{"formula": "VGe2", "sg": "I4/mmm", "case": "+3.6% [001]/[110] shear strain", "xc": "PBEsol+DMFT", "Sommerfeld coefficient γ [mJ/(mol K²)]": 3.672}
{"formula": "Ta2NbW2V4", "sg": "C2/m", "case": "on the lattice of Ta2NbW2Mo4", "xc": "PBEsol+DMFT", "Sommerfeld coefficient γ [mJ/(mol K²)]": 38.691}